Calculated properties

| formula | space group | functional | result |
|---|---|---|---|
| BaPbF₆ | R3̄m | LDA | conventional cell volume (hexagonal axes) 355.0 Å³; number of formula units Z 3 |
| Au₄NiIn₂Sn | Pmm2 | PET-OMat-S (machine-learned potential) | conventional cell volume 162.1 Å³; number of atoms in the cell 8; volume per atom 20.26 Å³ |
| Au₅SbS₄ | R3 | r²SCAN+rVV10 | conventional cell volume (hexagonal axes, Z = 6) 1582 Å³ |
| filled skutterudite LaFe₄Sb₁₂ | - | BLYP | conventional cell volume (Z = 2) 833.3 Å³ |